Computed values

Q: What does DFT (r2SCAN) give for Sc$_4$Sn$_2$CN in P$\bar{3}$m1?
A: The colour parameter L* is 78, the a* coordinate in CIELAB color space is 1, the CIE 1976 b* coordinate is 6 and the C* is 6.

Q: What does DFT (r2SCAN) give for BaIr$_2$Ga$_3$ in Cmcm?
A: The colour parameter L* is 75, the a* coordinate in CIELAB color space is 1, the CIE 1976 b* coordinate is 4 and the C* is 4.

Q: What does DFT (r2SCAN) give for SrAg5Al7 in Imm2?
A: The colour parameter L* is 85, the a* coordinate in CIELAB color space is 0.00, the CIE 1976 b* coordinate is 0.00 and the C* is 0.00.

Task: estimate the DFT (r2SCAN) result for Ca$_4$RhAg in P4/mmm.
Answer: colour parameter L* 82, a* coordinate in CIELAB color space 6, CIE 1976 b* coordinate 5 and C* 8

Q: What does DFT (r2SCAN) give for La$_5$PtGe$_2$ in Pbam?
A: The colour parameter L* is 76, the a* coordinate in CIELAB color space is 0.00, the CIE 1976 b* coordinate is 5 and the C* is 5.

Q: What does DFT (r2SCAN) give for Y$_2$TaRu$_5$Si$_2$ in P4/mbm?
A: The colour parameter L* is 76, the a* coordinate in CIELAB color space is -3, the CIE 1976 b* coordinate is 0.00 and the C* is 3.

Q: What does DFT (r2SCAN) give for Hf4ZnSnC2 in P-6m2?
A: The colour parameter L* is 76, the a* coordinate in CIELAB color space is 2, the CIE 1976 b* coordinate is 9 and the C* is 9.

Task: estimate the DFT (r2SCAN) result for Sc$_2$MgO in R3m.
Answer: colour parameter L* 78, a* coordinate in CIELAB color space -1, CIE 1976 b* coordinate 5 and C* 5

Task: estimate the DFT (r2SCAN) result for Hf$_2$Ti$_3$C$_4$ in C2/m.
Answer: colour parameter L* 72, a* coordinate in CIELAB color space 2, CIE 1976 b* coordinate -1 and C* 2

Task: estimate the DFT (r2SCAN) result for AgAuZn in P6$_3$/mmc.
Answer: colour parameter L* 94, a* coordinate in CIELAB color space -2, CIE 1976 b* coordinate 6 and C* 7

Task: estimate the DFT (r2SCAN) result for ScTa$_4$C$_5$ in R$\bar{3}$m.
Answer: colour parameter L* 67, a* coordinate in CIELAB color space 8, CIE 1976 b* coordinate 2 and C* 8

Task: estimate the DFT (r2SCAN) result for SrScZn$_2$ in P4/mmm.
Answer: colour parameter L* 77, a* coordinate in CIELAB color space 2, CIE 1976 b* coordinate -2 and C* 3